DFT results

| formula | symmetry | functional | remark | formation energy per atom [eV per atom] | observed |
|---|---|---|---|---|---|
| orthorhombic Hf₃AlP | Cmcm | HSE06 | - | -0.73 | - |
| BaSrAs2 | P-6m2 | r²SCAN | - | -1.29 | - |
| orthorhombic ZrSi₂ | Cmcm | r²SCANh | - | -0.68 | formation enthalpy = -162 kJ/mol |
| orthorhombic V₂In | Cmcm | PET-MAD-S 1.6 (machine-learned potential) | doubtful: the cells may differ in a second way, such as a distortion that only some of them made, so their differences needn't come from the stated change | 0.06 | - |
| Ge4Mo2O9 | Pbam | r²SCAN+U | - | -1.71 | - |
| EuZr6WO16 | P1 | r²SCAN | - | -3.45 | - |
| rhombohedral Ga₅N₂P₂Sb | R3m | PET-OMat-S (machine-learned potential) | - | -0.08 | - |
| tetragonal MgZr₂Mo | P4/mmm | GGA-PBEsol | - | -0.01 | - |
| orthorhombic Cu₂Te | Cmcm | r²SCAN+D3(BJ) | - | 0.05 | Cu2Te (phase not stated): formation enthalpy = -41.8 kJ/mol (298.15 K) |
| monoclinic TiPt₂S₆ | C2/m | r²SCAN+D3(BJ) | - | -0.83 | - |
| hexagonal K₂HfF₆ | P6̄2m | SevenNet-l3i5 (machine-learned potential) | - | -3.44 | - |
| cubic HfTiMoNi | F4̄3m | r²SCAN | - | -0.23 | - |
| TlSe3Cl | R3m | r²SCAN | - | -0.14 | - |
| KBaBi | F-43m | GGA-PBEsol | - | -0.69 | - |
| triclinic C₁₃H₁₈N₈ | P1̄ | r²SCAN+rVV10 | - | -0.07 | - |
| monoclinic Sr₂PdP₂ | C2/m | r²SCAN | - | -1.13 | - |